C10H14O3S2 (P2_1) was studied in r²SCAN+rVV10, where its bulk modulus equals 13 GPa.
Within r2SCAN, CrAl2 (Pnma) is found to have a R(450 nm) of 53 %, a R(550 nm) of 56 %, a R(633 nm) of 59 % and a R(650 nm) of 60 %.
Within r2SCAN, Ruddlesden-Popper Sr4Ru3O10 (I4/mmm) is found to have a plasma energy of 2.92 eV, an rms band velocity at the Fermi level of 4.91 ×10⁵ m/s, a bulk resistivity × electron mean free path of 29.0 ×10⁻¹⁶ Ω m², a minimum plasma frequency of 0.43 eV, a maximum plasma energy ħω_p of 3.56 eV and a product of bulk resistivity and mean free path (ρ0λ) along the optimal axis of 19.5 ×10⁻¹⁶ Ω m².
Sb4SeS6 (P2) was studied in r²SCAN+rVV10, where its total magnetic moment per atom equals 0.00 μB per atom.
Within r²SCAN+rVV10, Rb2Ag2GeS4 (C2/c) is found to have a 4p orbital population per Rb atom (occupied states) of 6.0, a Rb 4p-band center vs. VBM (occupied states) of -10.58 eV, a 4d orbital population per Ag atom (occupied states) of 9.8, an Ag 4d-band center vs. VBM (occupied states) of -3.12 eV, a 4s orbital population per Ge atom (occupied states) of 1.2 and a Ge 4s-band center vs. VBM (occupied states) of -10.01 eV.
Within r²SCAN+U, the (001) surface plane of CaCrP2O7 (P-1) (terminated by CaO over O, from the bulk band edges) is found to have a surface IP of 5.14 eV.
Sc5Pd4Pt (P4/mmm) was studied in r2SCAN, where its bare intraband plasma frequency ħω_p equals 6.34 eV, its lowest unscreened intraband plasma energy over electric-field directions equals 5.86 eV, its energy of the lowest-lying plasmon equals 10.81 eV, its quasi-static Q_LSPR (−ε1/ε2) at 633 nm equals 0.98, its total solar absorptance of an opaque surface equals 37 % and its visible light transmission (VLT) through a 10 nm film equals 58 %.
Within r²SCAN + SOC, BaRhRuO6 (P312) is found to have a magnetic anisotropy constant K of -0.75 MJ/m³ and a magnetic anisotropy energy (MAE) of -0.31 meV per magnetic atom.
Within strained cells' stresses (r²SCAN+rVV10), KTiPSe5 (C2/m) is found to have a longitudinal modulus CL as entered in AMSET of 30 GPa.
ordered Al0.5Ga0.5N (P3m1) (+2.4% uniaxial strain along [0001], other dimensions held) was studied in HSE06@PBE, where its calculated bandgap equals 3.91 eV.
Fe8Co2Ga (C2/m) was studied in r2SCAN, where its on-site magnetic moment m_Co equals 2.00 Bohr magnetons and its on-site magnetic moment m_Ga equals -0.12 Bohr magnetons.
a film of cubic CdSe(110) on Y3Al5O12(110) was studied in r²SCAN+rVV10 with HSE06 band edges, where its valence band offset of CdSe with respect to Y3Al5O12 equals 1.94 eV and its conduction band offset of CdSe with respect to Y3Al5O12 equals -2.92 eV.
Electrons in Co2PdNb4Se12 (C2/m) was studied in r²SCAN + SOC (remark: The undoped crystal's own electrons and holes change the coefficient by 10 μV/K or more up to 10²⁰ per cm³ at 300 K, up to 10²⁰ at 600 K and up to 10²⁰ at 900 K, and the second set's often at heavier doping and lower temperature too. Those values hang on the overlap, and on giving electrons and holes the same relaxation time. r2SCAN can close a real gap), where its thermopower at 600 K for a doping level of 1e+21 cm⁻³ equals -40 uV/K.
Cu3Sn (R-3m) was studied in r2SCAN, where its plasma energy equals 5.26 eV, its rms band velocity at the Fermi level equals 7.74 ×10⁵ m/s, its bulk resistivity × electron mean free path equals 14.6 ×10⁻¹⁶ Ω m², its minimum plasma frequency equals 4.99 eV, its maximum plasma energy ħω_p equals 5.39 eV and its product of bulk resistivity and mean free path (ρ0λ) along the optimal axis equals 14.3 ×10⁻¹⁶ Ω m².
BiSnF5 (C2/c) was studied in r2SCAN, where its atomic volume equals 20.0 A^3/atom.
Within r²SCAN+rVV10, tetragonal CsAuCl3 perovskite (I4/mmm) is found to have a root-mean-square displacement of Cs along one axis at 0 K of 0.054 angstrom, a root-mean-square displacement of Au along one axis at 0 K of 0.038 angstrom and a root-mean-square displacement of Cl along one axis at 0 K of 0.066 angstrom.